* La2Zr2O5Se2 (I4/mmm): HSE06 theoretical E_g 2.8 eV
* Pb₇O₄(BO₃)Br₃ (C2/c): rVV10 theoretical E_g 1.7 eV
* Ta₂WMoP₄ (P6̄m2): r²SCAN+rVV10 theoretical E_g 0.0 eV
* In2AlAs2Sb (I-4m2), at 6 GPa: vdW-DF-cx theoretical E_g 0.4 eV
* orthorhombic LaTaO₄, uniaxially strained by -3% along [100]: HSE06 theoretical E_g 5.2 eV
* Sc5IrPt4 (P4/mmm): r2SCAN theoretical E_g 0.0 eV
* SrGe2P2 (P42mc): HSE06 theoretical E_g 1.1 eV
* AgNi3AuSn (R3m): HSE06 theoretical E_g 0.0 eV
* YInCl₆ (C2/c): vdW-DF-cx theoretical E_g 3.4 eV
* K2LiAlH6 (Fm-3m), at 1.5 GPa: HSE06 theoretical E_g 3.7 eV
* InGaSe₂ (P4/mmm): optPBE-vdW theoretical E_g 0.0 eV
* K₂CeScS₄ (P2/m): HSE06 theoretical E_g 2.5 eV
* C₇H₅ClO₂Ru (P2₁/c): r²SCAN+rVV10 theoretical E_g 3.0 eV
* Cd₃SbCl₃ (Pm): HSE06 theoretical E_g 1.4 eV
* alpha-CuN₃: rVV10 theoretical E_g 1.2 eV; vs experiment: band gap 4.17 eV
* Ca₂MgTe₂S (Immm): HSE06 theoretical E_g 2.8 eV
* α-KNO₃: HSE06 theoretical E_g 5.0 eV
* LiHfIrPb (F-43m): HSE06 theoretical E_g 1.6 eV
* PaCu₂Sn (P6₃/mmc): r2SCAN theoretical E_g 0.0 eV
* Li₂CeNpS₄ (P2/m): HSE06 theoretical E_g 1.4 eV
* Na₃CeSm₂S₆ (C2/m): HSE06 (remark: 4f levels left out) theoretical E_g 2.8 eV
* Zn2Si2Sb3P (C2): HSE06 theoretical E_g 1.3 eV
* Co₂MnAl₄ (I4mm): HSE03 (remark: not the ground state; doubtful) theoretical E_g 0.0 eV
* HfWO₄ (P1̄), NM calculation: r2SCAN theoretical E_g 0.7 eV